Calculated properties

When Sb on Se's site in Mg4Se3S in R3m is calculated with the study of a defect (r²SCAN+rVV10, along one configuration coordinate), the defect luminescence FWHM at 300 K is 0.43 eV and the Huang-Rhys factor of the defect is 16.9.